DFT results

When cubic GaP (110) on a trigonal Si3N4 (10-10) substrate is calculated with r2SCAN+rVV10, the W_sep is 1.47 J/m², the closest atomic contact across the interface is 2.00 Å and the interface dipole barrier is 1.07 eV.